crystal, space group, method, result
V₁₅MoC₈, No. 8, DFT-r2SCAN, unit cell volume (Z = 2) 521.8 Å³
C49 HfSi₂, No. 63, vdW-DF-cx, unit cell volume 194.6 Å³; number of atoms in the cell 12; volume per atom 16.22 Å³